Calculated properties

formula	symmetry	theory	result
Al2SbAs	P-4m2	r2SCAN+rVV10	ab-plane effective electron mass 0.21 m0; me*[001] 0.26 m0
Mg3 Mn1 S4	P2/c	DFT-r2SCAN	me* at 4° from c 1.7 m0; me*[010] 2.9 m0; effective mass of electrons at an angle of 4° to the normal of the (100) plane 3.2 m0
Ag1 Ge2 O7 Zr1	C2	DFT-r2SCAN	electron effective mass along a direction 4° from [100] 4.7 m0; electron effective mass in a direction tilted 4 degrees from the perpendicular to the ab plane 13 m0; me*[010] 19 m0
Ag3SbBr2F6	C2/m	DFT-r2SCAN	effective mass of electrons at an angle of 20° to [101] 0.39 m0; me*[010] 0.44 m0; effective mass of electrons at an angle of 32° to [10−1] 0.56 m0
Ce1 Rb2 S4 Y1	P2/m	r2SCAN+rVV10	me*[010] 0.74 m0; effective mass of electrons at an angle of 8° to the normal of the (100) plane 0.75 m0; me* at 8° from c 0.82 m0
Na3 O5 Os1	P3_121	DFT-r2SCAN	ab-plane effective electron mass 18 m0
C12H9CoO4	C2/c	r2SCAN+rVV10	me*[010] 1.3 m0; effective mass of electrons at an angle of 2° to the normal of the (100) plane 2.5 m0; me* at 2° from c 23 m0
Br4 Gd3 La1 O4	Amm2	r2SCAN+rVV10	effective mass of electrons along the crystallographic a axis 4.1 m0; me*[010] 10 m0; me*[001] 34 m0
Au1 Bi1 Se2	R-3m	r2SCAN+rVV10	ab-plane effective electron mass 0.16 m0; me*[001] 3.4 m0
Ca1 Li2 S4 Zr1	P2/m	DFT-r2SCAN	me*[010] 0.30 m0; electron effective mass along [101] 0.69 m0; effective mass of electrons at an angle of 3° to [10−1] 4.1 m0
Cr1 Li3 Mn2 O6	C2/m	r2SCAN+U	me*[010] 2.0 m0; electron effective mass along a direction 3° from [100] 3.5 m0; electron effective mass in a direction tilted 3 degrees from the perpendicular to the ab plane 27 m0
InZrF5	C2/c	DFT-r2SCAN	me*[001] 1.4 m0
Al2 O11 Te4	P2_1/c	DFT-r2SCAN	me*[010] 2.6 m0; effective mass of electrons at an angle of 19° to [101] 8.8 m0; electron effective mass along [10−1] 18 m0
Ag1 Cs1 F6 Fe1	Pnma	r2SCAN+U	effective mass of electrons along the crystallographic a axis 11 m0
Cs2InTiCl6	Immm	r2SCAN+U+rVV10	effective mass of electrons along the crystallographic a axis 2.8 m0
C10H8N14O10	P-1	r2SCAN+rVV10	effective mass of electrons at an angle of 13° to the crystallographic b axis 6.3 m0; electron effective mass along a direction 15° from [100] 18 m0